DFT results

Task: estimate the DFT (r2SCAN) result for Ta2NbWS6 (R3).
Answer: lowest optical phonon frequency at Γ (imaginary shown as negative) 52.76 1/cm

Q: What does DFT (r2SCAN) give for YNi2Ge2 (I4/mmm) (remark: without LO-TO splitting)?
A: The highest phonon wavenumber at q = 0 (without LO–TO splitting) is 260 1/cm.

Q: What does hybrid DFT (HSE06) give for NaOCN (R3m)?
A: The theoretical band gap E_g is 5.96 eV.

Task: estimate the DFT (r2SCAN) result for a (10-1)-oriented surface of Ag3PO4 (trisilver phosphate) (C2/c) (outermost layer half a layer of Ag, subsurface O).
Answer: theoretical E_gap at the surface 0.76 eV

Q: What does r2SCAN+rVV10 give for amorphous Ge40Si27Se33 (remark: a learned potential made the glass; its conductivities tend to be high)?
A: The minimum thermal conductivity κ_min at 300 K from the Cahill model is 0.53 W m-1 K-1, the high-temperature limit of the Cahill-Pohl minimum thermal conductivity is 0.56 W m-1 K-1, the longitudinal wave velocity is 3.94 km/s and the S-wave velocity is 2.29 km/s.

Q: What does DFT (r2SCAN) give for Ba2Pt7O18 (P-1)?
A: The cell volume per atom is 12.1 Å^3/atom.

Task: estimate the DFT (r2SCAN) result for Sr3MoO6 (R-3).
Answer: ΔH_f -2.86 eV atom⁻¹

Q: What does MS0 give for BaCaSn (P4/nmm)?
A: The theoretical band gap E_g is 0.44 eV.

Q: What does r2SCAN+U give for BaNiO3 (barium nickel trioxide) (P6_3cm)?
A: The total magnetic moment per atom is 0.00 Bohr magnetons per atom.

Task: estimate the DFT (r2SCAN) result for MnPt2Zn (P4/mmm).
Answer: average imaginary part of the interband relative permittivity (800–2500 nm) 35

Q: What does r2SCAN+rVV10 give for C12H17NO4 (C2/c)?
A: The shear elastic modulus is 9.8 GPa, the Young's modulus is 25.4 GPa, the Poisson coefficient is 0.30, the calculated density is 1.36 g cm⁻³, the bulk modulus is 15.0 GPa and the A^U is 7.4.

Task: estimate the DFT-PBEsol result for Co substituting for Mn (next to 2 Fe and 6 Mn) in Mn3Fe4 (Fmm2) (16.7% Co) (remark: doubtful).
Answer: near-Fermi-level density of states (DOS, window half-width ≈ 0.4 eV) 1.192 states/eV per atom, spin polarization ratio near the Fermi energy 39.44 %, M_tot per cell 23.64 Bohr magnetons and largest local spin magnetic moment μ_spin 2.338 Bohr magnetons